common salt (NaCl) [R3m], +1.5% biaxial strain in the (11-20) plane by PET-OMat-S+D3(BJ) (machine-learned potential) -> mean in-plane stress σ∥ (positive = tensile) 0.133 GPa